Calculated properties

compound	space group	functional	remark	result
Sr₂ZrPtO₆	I4/m	HSE06	-	cell volume (20 atoms) 260.0 Å³
K₃Sr₅Nb₄V₄O₂₄	C2	r2SCAN	-	cell volume (80 atoms) 979.2 Å³
Sc5Co2In4	Pbam	PBE	-	cell volume 439.1 Å³; number of formula units Z 2
CCl₃F₃Si	C2/m	rVV10	-	cell volume (32 atoms) 645.1 Å³
GaAl₇N₈	Pmm2	TPSS	-	cell volume 170.9 Å³; number of formula units Z 1
Ba₂SrCaO₈	Immm	SevenNet-0 (machine-learned potential)	-	cell volume 374.3 Å³; number of atoms in the cell 24; volume per atom 15.60 Å³
V₃Fe₄	I4/mmm	PET-OMat-S (machine-learned potential)	-	cell volume 169.5 Å³; number of atoms in the cell 14
BeZnPb₂P₂As₂	P1	HSE06	-	cell volume (8 atoms) 188.2 Å³
BeCu₃S₄	P4̄3m	HSE06	-	cell volume 133.1 Å³; number of formula units Z 1
TiGe	F4̄3m	r2SCAN	-	cell volume 197.7 Å³; number of atoms in the cell 8
Pd₈Zn	I4/mmm	r2SCAN	-	cell volume (18 atoms) 265.0 Å³
Al₃GaSbAs₃	R3m	PBE	-	cell volume (hexagonal axes, 24 atoms) 604.8 Å³
BiPaV₂O₈	I4̄m2	r2SCAN	-	cell volume (24 atoms) 334.8 Å³; volume per atom 13.95 Å³
argon	R3̄m	HSE06+D3	doubtful: two programs disagree under rVV10	cell volume (hexagonal axes, 9 atoms) 381.0 Å³; volume per atom 42.33 Å³
Ge₃Si₃N₈	R3̄m	PBE	-	cell volume (hexagonal axes) 391.7 Å³; number of formula units Z 3
Cu₂HgTiS₄	I4̄2m	WC	-	cell volume 318.6 Å³; number of formula units Z 2
Pb6CdSTe6	R3m	HSE06	-	cell volume (hexagonal axes) 1358 Å³; number of atoms in the cell 42; volume per atom 32.33 Å³
LuFCl2	C2/c	SevenNet-0 (machine-learned potential)	-	cell volume 316.2 Å³; number of formula units Z 4
Tm₆Co₂In	Immm	PBE	-	cell volume 866.5 Å³; number of formula units Z 4
Ba₂Ga₄Te₃Se₅	Pm	r2SCAN	-	cell volume 447.3 Å³; number of formula units Z 1
CaF2-type cobalt disilicide	-	MACE-MPA-0 (machine-learned potential)	-	cell volume 155.6 Å³; number of formula units Z 4
SrZn2As2	P-3m1	HSE06	-	cell volume (Z = 1) 113.2 Å³
sodium cuprate(III)	Cmcm	r²SCAN+U	-	cell volume (Z = 4) 184.6 Å³
Mg₃HgZn₄Se₈	P3m1	PET-MAD-S 1.6 (machine-learned potential)	-	cell volume 399.0 Å³; number of atoms in the cell 16; volume per atom 24.94 Å³
AlNi₅	C2/m	MEAM (force field)	-	cell volume (12 atoms) 135.2 Å³
CsLuTe₂	P6₃/mmc	BEEF-vdW	-	cell volume 318.3 Å³; number of atoms in the cell 8
Sr4Mg4SnSb3	Pm	PBEsol	-	cell volume (12 atoms) 346.6 Å³
Ga₃Al₂As₃PSb	C2	MACE-MPA-0+D3(BJ) (machine-learned potential)	-	cell volume (40 atoms) 932.5 Å³
KBOC	R3m	MS2	-	cell volume (hexagonal axes) 777.6 Å³; number of formula units Z 3; volume per atom 12.96 Å³
Tl2PbHgI6	P1	r²SCAN+rVV10	-	cell volume (10 atoms) 430.7 Å³; volume per atom 43.07 Å³
La₂FeScSe₆	Fm3̄m	PBEsol	-	cell volume 911.8 Å³; number of atoms in the cell 40
TaTiSi4	Cm	r2SCAN	-	cell volume (Z = 2) 189.4 Å³